WSTe [P63mc], two-dimensional crystal, N = 4 layers
functional: PBE+D3(BJ)
cleaving energy: 0.89 J m⁻²

SnPtS4 [P2/m], two-dimensional crystal, 1L
functional: PBE+D3(BJ)
cleaving energy: 0.42 J m⁻²

HfZrS4 [P2/m], two-dimensional crystal, N = 2 layers
functional: PBE+D3(BJ)
cleaving energy: 0.42 J m⁻²

aluminum oxychloride (AlOCl) [Pmmn], two-dimensional crystal, N = 2 layers
functional: PBE+D3
cleaving energy: 0.24 J m⁻²

SnMoS4 [Cm], sheet, 1 layer
functional: DFT-LDA
cleaving energy: 0.45 J m⁻²

In3GaSe4 [Cm], two-dimensional crystal, N = 2 layers
functional: PBE+D3(BJ)
cleaving energy: 0.30 J m⁻²

CdP2SnS6 [R-3], two-dimensional crystal, N = 3 layers
functional: r2SCAN meta-GGA
remark: doubtful: it includes the strain energy of another functional's geometry
cleaving energy: 0.03 J m⁻²

tungsten disulfide (WS2) [P63/mmc], two-dimensional crystal, N = 3 layers
functional: PET-MAD-S 1.6+D3(BJ) (machine-learned potential)
cleaving energy: 0.51 J m⁻²

rhombohedral molybdenum disulfide, two-dimensional crystal, N = 3 layers
functional: PBE+D3(BJ)
cleaving energy: 0.55 J m⁻²

alpha-SnSe [Pnma], sheet, 3 layers
functional: rev-vdW-DF2
remark: doubtful
cleaving energy: 0.47 J m⁻²

WMo2S6 [Cm], sheet, 3 layers
functional: PBE+D3(BJ)
cleaving energy: 0.57 J m⁻²

Sb2Te3 [Pnma], sheet, 1 layer
functional: PBE+D3(BJ)
cleaving energy: 0.45 J m⁻²

Hf2ZrSe6 [C2/m], two-dimensional crystal, N = 2 layers
functional: vdW-DF-C09
cleaving energy: 0.43 J m⁻²

InGaS2 [R3m], two-dimensional crystal, N = 4 layers
functional: PET-OMAD-S+D3(BJ) (machine-learned potential)
cleaving energy: 0.48 J m⁻²

NiClI [R3m], sheet, 1 layer
functional: optB88-vdW
cleaving energy: 0.40 J m⁻²

SnSTe [P3m1], two-dimensional crystal, N = 4 layers
functional: vdW-DF-cx
cleaving energy: 0.42 J m⁻²

HfPtS4 [C2/m], two-dimensional crystal, 1L
functional: rev-vdW-DF2
cleaving energy: 0.40 J m⁻²

CaPb3I8 [P-3m1], two-dimensional crystal, 1L
functional: PBE+D3(BJ)
cleaving energy: 0.20 J m⁻²

Mo2ReS6 [Cm], two-dimensional crystal, N = 2 layers
functional: PBE+D3(BJ)
cleaving energy: 0.60 J m⁻²

2H-SnS2 [P-3m1], sheet, 4 layers
functional: PBEsol+D3(BJ)
cleaving energy: 0.54 J m⁻²

W4S3O5 [Cm], two-dimensional crystal, 1L
functional: r2SCAN+rVV10
cleaving energy: 0.29 J m⁻²

NbWS4 [Cm], two-dimensional crystal, 1L
functional: PBE+D3(BJ)
cleaving energy: 0.60 J m⁻²

boron nitride (BN) [P-6m2], two-dimensional crystal, N = 3 layers
functional: DFT-LDA
cleaving energy: 0.16 J m⁻²

ε-indium monoselenide, two-dimensional crystal, 1L
functional: PBE+D3(BJ)
cleaving energy: 0.31 J m⁻²